AlAs; GGA-PBEsol; volume of the unit cell (8 atoms): 183.7 Å³; volume per atom: 22.97 Å³